| formula | symmetry | theory | cell volume V [Å³] | number of formula units Z |
|---|---|---|---|---|
| AgMnO$_{2}$ | No. 12 | r2SCAN+U | 197.6 | 4 |